Simulation summary

compound & space group & system & method & result \\
\hline
ZrTa3C4 & I4/mmm & - & Eliashberg theory (on r²SCAN's linear response, with PBEsol's spin-orbit correction) & electronic heat capacity coefficient calculated with r2SCAN, after any correction for spin-orbit interaction 10.14 mJ/(mol K²); T$_{c}$ (anisotropic Eliashberg, r2SCAN, any SOC correction included) 9.5 K; electron-phonon coupling strength 0.83; superconducting T$_{c}$ within the isotropic approximation to Eliashberg theory 9.1 K; spread of the SC gap Δ(k) over the FS (r2SCAN, incl. any SOC correction) 30 %; λ$_{L}$ (clean limit) 38 nm \\
tetragonal CaNi$_{5}$Si$_{2}$ & I4/mmm & spin-orbit: if heavy & r²SCAN with the coupling to phonons & electronic heat capacity coefficient calculated with r2SCAN, after any correction for spin-orbit interaction 6.57 mJ/(mol K²) \\